Simulation summary

Within the RPA on the spins' coupling (on r²SCAN+U's orbitals), BaSr2Tc3O9 [I4/mmm] is found to have a FM stabilisation energy in the random-phase approximation (RPA) of -417 meV per magnetic atom and an exchange coupling J through a single anion (RPA) of -69.5 meV. tetragonal RbNaLiMn3P3 [P4mm, No. 99] was studied in the RPA on the spins' coupling (on r²SCAN+U's orbitals), where its FM stabilisation energy in the random-phase approximation (RPA) equals -438 meV per magnetic atom. Within the RPA on the spins' coupling (on r²SCAN+U's orbitals), K2CoO2 [P21/c] is found to have a FM stabilisation energy in the random-phase approximation (RPA) of -122 meV per magnetic atom.